* AlBCu2S4 (I-4, no. 82), temperature: 600 K: DFT-r2SCAN frequency at 50% cumulative lattice thermal conductivity for 100 nm grains 54 cm⁻¹, frequency at 90% cumulative lattice thermal conductivity for 100 nm grains 106 cm⁻¹
* InV(PO4)2 (C2/m), at 600 K: r2SCAN+U frequency at 50% cumulative lattice thermal conductivity for 100 nm grains 96 cm⁻¹, frequency at 90% cumulative lattice thermal conductivity for 100 nm grains 292 cm⁻¹
* IrMnS3 (R-3, no. 148), temperature: 300 K: DFT-r2SCAN frequency at 50% cumulative lattice thermal conductivity for 100 nm grains 62 cm⁻¹, frequency at 90% cumulative lattice thermal conductivity for 100 nm grains 146 cm⁻¹
* Mg4O9V2 (P-3c1, no. 165), temperature: 300 K: DFT-r2SCAN frequency at 50% cumulative lattice thermal conductivity for 100 nm grains 98 cm⁻¹, frequency at 90% cumulative lattice thermal conductivity for 100 nm grains 254 cm⁻¹
* YAgSeS (Cmm2), at 300 K: DFT-r2SCAN frequency at 50% cumulative lattice thermal conductivity for 100 nm grains 49 cm⁻¹, frequency at 90% cumulative lattice thermal conductivity for 100 nm grains 164 cm⁻¹
* MgGaAlO4 (P4122), at 600 K: DFT-r2SCAN frequency at 50% cumulative lattice thermal conductivity for 100 nm grains 106 cm⁻¹, frequency at 90% cumulative lattice thermal conductivity for 100 nm grains 300 cm⁻¹
* C3Lu2N6 (R-3c, no. 167), temperature: 300 K: DFT-r2SCAN frequency at 50% cumulative lattice thermal conductivity for 100 nm grains 66 cm⁻¹
* Ca3Si2O7 (P21/c), at 300 K: DFT-r2SCAN frequency at 50% cumulative lattice thermal conductivity for 100 nm grains 71 cm⁻¹, frequency at 90% cumulative lattice thermal conductivity for 100 nm grains 275 cm⁻¹